First-principles data

We ran DFT-PBE on F$_6$Rb$_2$Th [P$\bar{6}$2m] and found that its magnetic moment is 0.00 μB per formula unit.

We ran DFT-r2SCAN on AlFe$_2$Ga [Pmmm] and found that its magnetic moment is 0.00 μB per formula unit.

We ran DFT-HSE06 on Bi$_3$InO$_{16}$Ta$_4$ [P2] and found that its magnetic moment is 0.00 μB per formula unit.

When CrNa$_3$S$_4$ [I$\bar{4}$3m] is calculated with DFT-r2SCAN, the magnetic moment is 1.00 μB per formula unit.

When Hf$_3$N$_3$Pb$_2$Sc [Pmm2] is calculated with DFT-r2SCAN, the magnetic moment is 0.00 μB per formula unit.

We ran DFT-PBEsol on GeMgRh$_2$ [Fm$\bar{3}$m] and found that its magnetic moment is 0.00 μB per formula unit.

We ran DFT-PBE on potassium sodium hexafluorosilicate [F$\bar{4}$3m] and found that its magnetic moment is 0.00 μB per formula unit.

We ran r2SCAN+rVV10 on Co$_4$Ir$_3$Ni [C222] (remark: another spin order may be lower) and found that its magnetic moment is 9.45 μB per formula unit.

We ran DFT-r2SCAN on niobium oxyphosphate [P4$_1$2$_1$2] and found that its magnetic moment is 0.00 μB per formula unit.

We ran DFT-r2SCAN on CoCrGe [P6$_3$/mmc] (remark: other calculations of this phase find no net moment) and found that its magnetic moment is 3.36 μB per formula unit.

We ran DFT-r2SCAN on Ge$_4$LiMn$_6$Si$_2$ [P6/mmm] and found that its magnetic moment is 14.06 μB per formula unit.

We ran r2SCAN+rVV10 on InLa$_2$Sb$_4$ [P$\bar{4}$m2] and found that its magnetic moment is 0.00 μB per formula unit.